With DFT-r2SCAN, we obtain for monoclinic cesium rubidium iridium telluride CsRb2Ir3Te6 [Cm, No. 8] a ΔHf of -0.62 eV/atom.
Calculations on the (20-1) surface of monoclinic intermetallic Zr2Cr3Mn [C2/m, No. 12] (Zr termination above Cr and, on the other side, Cr2Mn termination above Zr) with DFT-r2SCAN yield a surface energy γ̄ (mean of top and bottom surfaces) of 2.03 J/m² and a mean tensile surface stress τ (in-plane average) of 0.0 N/m.
With DFT-PBEsol, we obtain for tetragonal intermetallic NiCu2Al4 [I4/mmm, No. 139] a lowest zone-centre optic mode frequency (negative when imaginary) of 69.50 1/cm, an e-ph resistivity at room temperature (I ∥ ab) of 6.686 micro-ohm cm, a 300 K lattice-scattering resistivity along c of 6.152 micro-ohm cm, a total EPC strength λ of 0.250 and an electron mean free path at room temperature of 19.74 nm.
With DFT-PBEsol, we obtain for orthorhombic Pb2SeS3 [Cmmm, No. 65] a volume of 23.8 A^3/atom.
Calculations on tetragonal intermetallic Ca2Pd3AgGa4 [P-4m2, No. 115] (+1% (001) biaxial strain) with DFT-PBEsol yield a DOS within ~0.2 eV of EF of 0.524 states/eV per atom and an average in-plane normal stress (+ tensile, − compressive) of 0.499 GPa.
With r²SCAN+rVV10 shifted to the HSE06 gap, we obtain for tetragonal Zr2La2O5Te2 [I4/mmm, No. 139] a RI at 589 nm (polarization ⊥ c) of 2.75 and a refractive index at 589 nm for light polarized along c of 2.65.
With DFT-r2SCAN, we obtain for cubic thallium dodecahydro-closo-dodecaborate [Fm-3, No. 202] (at a temperature of 300 K) a heat capacity at constant volume (Cv) of 1.36 MJ/(m³ K) and a heat-capacity-weighted phonon–phonon linewidth in per cent of frequency of 4.7.
Calculations on rhombohedral thorium neptunium sulfide Th5Np3S8 [R-3m, No. 166] with DFT-HSE06 yield a calculated electronic band gap of 0.00 eV.
Calculations on the (111) surface of Zn6SbAs3 [Ia-3] with r²SCAN+rVV10 yield a VBM depth below vacuum of 4.78 eV.
Calculations on rhombohedral magnesium gallium nitride Mg6Ga5N [R-3c, No. 167] with DFT-r2SCAN (remark: metallic, and in good metals electrons carry most of the heat) yield a Pugh's ductility index (B/G) of 2.66, a speed of longitudinal sound waves of 4.80 km s⁻¹, a speed of sound (transverse waves) of 2.40 km s⁻¹, a mean sound velocity vm of 2.70 km s⁻¹, a Debye temperature of 307 K and a minimum lattice thermal conductivity κ_min of 0.78 W/m·K.
Calculations on tetragonal intermetallic Pd6AlSn [P4/mmm, No. 123] with DFT-r2SCAN yield a ⟨ε2^inter⟩ (800–2500 nm) of 34.
Calculations on hexagonal intermetallic La2Au3Zn6 [P-62m, No. 189] with DFT-r2SCAN yield a compression modulus of 78 GPa.